When Y<sub>2</sub>MgCo<sub>5</sub>Ni<sub>4</sub> (space group R3m, No. 160) is calculated with GGA-PBEsol, the bulk modulus B<sub>0</sub> is 149 GPa.